Calculated properties

1. LaScCu2O4 (space group P-3m1): HISS+SOC calculated lowest direct band-gap energy E_dir 4.211 eV
2. CuGaSe2 (space group P3m1), holes: r2SCAN with spin–orbit coupling (remark: The undoped crystal's own electrons and holes change the coefficient by 10 μV/K or more up to 10²⁰ per cm³ at 300 K, up to 10²¹ at 600 K and up to 10²¹ at 900 K, and the second set's often at heavier doping and lower temperature too. Those values, of which some even have their sign reversed, hang on the overlap, and on giving electrons and holes the same relaxation time. r2SCAN can close a real gap. HSE06 gives these bands no gap) S at carrier concentration 1e+18 cm⁻³ and T = 300 K -29 μV K⁻¹, S at carrier concentration 1e+19 cm⁻³ and T = 300 K -28 μV K⁻¹, S at carrier concentration 1e+20 cm⁻³ and T = 300 K -14 μV K⁻¹, S at carrier concentration 1e+21 cm⁻³ and T = 300 K 42 μV K⁻¹
3. Y3O3Se (space group #148): hybrid DFT (HSE06) ion-clamped dielectric constant 6.23, RI 2.50, refractive index anisotropy (Δn) 0.097, reflectivity below the band gap 0.183, αe 19.2 Å³ per formula unit
4. (21-31)-oriented Be2SiO4 surface (space group #148): r2SCAN+rVV10 surface energy γ 1.6 J m⁻²